| compound | symmetry | functional | wavelength at the reflectance minimum [nm] | reflectivity at the dip [%] |
|---|---|---|---|---|
| Sr2CuAsP | Pmmn | r2SCAN+rVV10 | 660 | 21 |
| CaYIn | P3m1 | r2SCAN meta-GGA | 410 | 38 |
| Pt3Sc4 | R-3m | r2SCAN meta-GGA | 410 | 25 |
| Ta3SnS6 | P6_3/mcm | r2SCAN meta-GGA | 520 | 32 |
| Pd3IrZr4 | Pm | r2SCAN meta-GGA | 440 | 45 |
| YNiSb | P63/mmc | r2SCAN meta-GGA | 410 | 31 |
| ZnPtIrHf | F-43m | r2SCAN meta-GGA | 480 | 33 |
| Ga2InMg4 | R-3m | r2SCAN meta-GGA | 460 | 76 |